[PBEsol] rubidium fluorosilicate (Rb2SiF6) (Fm-3m): frequency of the lowest Γ-point optical mode (negative values denote imaginary frequencies) = 68.46 cm^-1
[PBEsol] Al1 Ta1 (P-3m1): frequency of the lowest Γ-point optical mode (negative values denote imaginary frequencies) = -37.77 cm^-1
[PET-MAD-S 1.6 (machine-learned potential)] fluorite-type cobalt disilicide, +1.5% uniaxial strain along [001], other dimensions held: frequency of the lowest Γ-point optical mode (negative values denote imaginary frequencies) = 283.2 cm^-1
[PET-OMAD-S+D3(BJ) (machine-learned potential)] ordered Cd0.5Zn0.5Se (P3m1): frequency of the lowest Γ-point optical mode (negative values denote imaginary frequencies) = 36.98 cm^-1
[EAM (force field)] Ag1 Au2 (Immm), -4.5% biaxial strain in the (001) plane: frequency of the lowest Γ-point optical mode (negative values denote imaginary frequencies) = 77.41 cm^-1
[PBEsol] antifluorite Li2Se (Fm-3m), at 4 GPa: frequency of the lowest Γ-point optical mode (negative values denote imaginary frequencies) = 338.4 cm^-1, average lattice thermal conductivity at room temperature = 20.90 W/m·K, average κ_L at room temperature (isotopically pure) = 24.57 W/m·K
[EAM (force field)] Ag1 Cu1 Ti2 (P4/mmm): frequency of the lowest Γ-point optical mode (negative values denote imaginary frequencies) = 96.50 cm^-1
[PBEsol] γ-magnesium orthosilicate, +1.6% biaxial strain in the (001) plane: frequency of the lowest Γ-point optical mode (negative values denote imaginary frequencies) = 180.4 cm^-1, average lattice thermal conductivity at room temperature = 24.14 W/m·K, phonon thermal conductivity perpendicular to the c-axis at room temperature = 22.95 W/m·K, κ_L along the c axis at room temperature = 26.52 W/m·K, average κ_L at room temperature (isotopically pure) = 24.75 W/m·K; vs measured: unstrained Mg2SiO4 (forsterite, Pnma): thermal conductivity = 3.3 W/(m K) (ceramic), thermal conductivity = 3 W/(m K) (ceramic, 298 K), thermal conductivity = 3 W/(m K) (ceramic, approximate typical value)
[PBE] AlB2-type tantalum diboride (P6/mmm), at 3 GPa: frequency of the lowest Γ-point optical mode (negative values denote imaginary frequencies) = 402.8 cm^-1
[PBE] fluorite-type PtGa2 (Fm-3m), +1.12% shear strain between [110] and [001]: frequency of the lowest Γ-point optical mode (negative values denote imaginary frequencies) = 154.1 cm^-1
[PBEsol] Hf1 Nb1 Si2 (P4/mmm): frequency of the lowest Γ-point optical mode (negative values denote imaginary frequencies) = 80.65 cm^-1, phonon resistivity ρ_ph perpendicular to c at room temperature = 62.55 uOhm cm, c-axis ρ_e-ph at room temperature = 46.60 uOhm cm, λ = 0.984, conduction-electron mean free path at room temperature = 2.370 nm
[PBEsol] Be1 Cd1 S1 Se1 (P3m1), -2.4% biaxial strain in the (0001) plane: frequency of the lowest Γ-point optical mode (negative values denote imaginary frequencies) = 70.13 cm^-1, κ_L along the c axis at room temperature = 2.975 W/m·K
[PBEsol] AlB2-type titanium diboride, +1% biaxial strain in the (0001) plane: frequency of the lowest Γ-point optical mode (negative values denote imaginary frequencies) = 517.7 cm^-1, phonon resistivity ρ_ph perpendicular to c at room temperature = 6.545 uOhm cm, c-axis ρ_e-ph at room temperature = 7.845 uOhm cm, λ = 0.105, conduction-electron mean free path at room temperature = 41.32 nm; vs measured: unstrained TiB2 (P6/mmm): resistivity = 7 μΩ cm, resistivity = 6.5 μΩ cm (single crystal, along c, 293 K)
[SevenNet-0 (machine-learned potential)] TiV2CN2 (P-6m2): frequency of the lowest Γ-point optical mode (negative values denote imaginary frequencies) = 40.31 cm^-1
[optB86b-vdW] In3 Lu1 (Pm-3m): frequency of the lowest Γ-point optical mode (negative values denote imaginary frequencies) = 86.97 cm^-1
[PBEsol] Al3 N1 P2 (P3m1), -0.8% biaxial strain in the (11-20) plane: frequency of the lowest Γ-point optical mode (negative values denote imaginary frequencies) = 83.68 cm^-1
[PBE] Al1 Ba1 Ga1 (P-6m2): frequency of the lowest Γ-point optical mode (negative values denote imaginary frequencies) = 81.53 cm^-1
[PBEsol] LaI3 (Fm-3m): frequency of the lowest Γ-point optical mode (negative values denote imaginary frequencies) = -45.72 cm^-1
[PBEsol] AlB2-type yttrium diboride, +0.75% biaxial strain in the (10-10) plane: frequency of the lowest Γ-point optical mode (negative values denote imaginary frequencies) = 348.0 cm^-1, λ = 0.386, conduction-electron mean free path at room temperature = 9.698 nm
[revPBE] PtTe2, sheet, +1% biaxial strain in its plane: frequency of the lowest Γ-point optical mode (negative values denote imaginary frequencies) = 122.0 cm^-1
[PBEsol] Al2 Ga1 N4 Sc1 (P-42m): frequency of the lowest Γ-point optical mode (negative values denote imaginary frequencies) = 206.5 cm^-1, relative permittivity ε_r (electronic contribution, averaged over directions) = 5.707, polarization-averaged long-wavelength refractive index = 2.389, double refraction (n_e − n_o) = 0.015
[PBEsol] Al4PSbAs2 (I-4), +0.8% biaxial strain in the (001) plane: frequency of the lowest Γ-point optical mode (negative values denote imaginary frequencies) = 88.62 cm^-1
[PBEsol] tetragonal YC2 (I4/mmm), -1% uniaxial strain along [001]: frequency of the lowest Γ-point optical mode (negative values denote imaginary frequencies) = 335.7 cm^-1, phonon resistivity ρ_ph perpendicular to c at room temperature = 15.93 uOhm cm, c-axis ρ_e-ph at room temperature = 8.903 uOhm cm, λ = 0.541, conduction-electron mean free path at room temperature = 8.361 nm; vs measured: unstrained YC2 (CaC2 type, I4/mmm): resistivity = 30 μΩ cm (polycrystal, 293 K, hot-pressed, 3-20% porosity)
[PBEsol] B2 In1 N2 P1 (I-4m2): frequency of the lowest Γ-point optical mode (negative values denote imaginary frequencies) = 159.1 cm^-1
[PBEsol] fluorite-type lanthanum dihydride (Fm-3m): frequency of the lowest Γ-point optical mode (negative values denote imaginary frequencies) = 837.8 cm^-1, λ = 0.197, conduction-electron mean free path at room temperature = 10.53 nm
[WC] germanium monotelluride (GeTe), isolated sheet, +1% biaxial strain in its plane: frequency of the lowest Γ-point optical mode (negative values denote imaginary frequencies) = 58.42 cm^-1
[AM05] Ba2 Cl1 Cu1 O2 (R-3m): frequency of the lowest Γ-point optical mode (negative values denote imaginary frequencies) = 44.68 cm^-1
[PBE+D3(BJ)] As1 I1 Zn2 (R3m): frequency of the lowest Γ-point optical mode (negative values denote imaginary frequencies) = 37.71 cm^-1
[PET-OMat-S (machine-learned potential)] Cd1 Pb1 Se2 (R-3m): frequency of the lowest Γ-point optical mode (negative values denote imaginary frequencies) = 45.21 cm^-1
[PBEsol] MoSi2C3 (P3m1): frequency of the lowest Γ-point optical mode (negative values denote imaginary frequencies) = 119.5 cm^-1
[PET-MAD-S 1.6 (machine-learned potential)] Al1 C1 Nb1 (R3m): frequency of the lowest Γ-point optical mode (negative values denote imaginary frequencies) = 266.3 cm^-1
[PBEsol] cesium hexachloroplumbate(IV) (Cs2PbCl6) (Fm-3m), +2.4% biaxial strain in the (001) plane: frequency of the lowest Γ-point optical mode (negative values denote imaginary frequencies) = 30.75 cm^-1